{"compound": "C14 HfFe2", "space_group": "P63/mmc", "lab value": "HfFe2 (MgCu2 type, Fd-3m): saturation moment per atom = 0.973 μB", "method": "r²SCAN", "largest atom-resolved magnetic moment [μB]": 2.56, "net magnetization [T]": 0.98, "spin polarization ratio at the Fermi energy (absolute value) [%]": 15, "energy advantage of parallel spin alignment over the best alternative arrangement [meV per magnetic atom]": 141}
{"compound": "Ca6Sb2PS", "space_group": "P2_1/c, no. 14", "method": "r2SCAN+rVV10", "formation energy [eV per atom]": -1.4}
{"compound": "Ga5Zn4Ag", "space_group": "C2/m, no. 12", "method": "r²SCAN", "DOS at the Fermi level [per eV per atom]": 0.30}
{"compound": "film of tetragonal CuAl2 (110) on hexagonal CdS (0001)A", "method": "r2SCAN+rVV10", "shortest interatomic distance across the interface [Å]": 2.28, "interface dipole potential step ΔV [eV]": -0.350}